DFT results

According to r2SCAN+rVV10, Li2GeWO6 [R3, #146] has a unit cell volume (hexagonal axes, 30 atoms) of 303.0 Å³ and a volume per atom of 10.10 Å³.
At the PET-OMat-S (machine-learned potential) level, Li3AgLu4S8 [P-3m1, #164] shows a unit cell volume of 322.4 Å³, a number of atoms in the cell of 16 and a volume per atom of 20.15 Å³.
At the DFT-r2SCAN level, La2NbO4 [P4/mmm, #123] shows a unit cell volume (14 atoms) of 219.9 Å³ and a volume per atom of 15.71 Å³.
At the DFT-HSE06 level, Ba3SSe2 [P-3m1, #164] shows a unit cell volume (Z = 1) of 211.1 Å³ and a volume per atom of 35.18 Å³.
At the DFT-r2SCAN level, HfTi4N [C2/c, #15] shows a unit cell volume (24 atoms) of 379.4 Å³.
According to PBEsol+D3(BJ), Sb2SeTe2 [R3m, #160] has a unit cell volume (hexagonal axes, 15 atoms) of 421.0 Å³.
According to PET-OMat-S (machine-learned potential), palladium monosilicide (PdSi) [Pm-3m, #221] has a unit cell volume of 28.55 Å³, a number of atoms in the cell of 2 and a volume per atom of 14.28 Å³.
At the LDA+U level, CsMgInBr2Cl4 [C2, #5] shows a unit cell volume (18 atoms) of 560.9 Å³.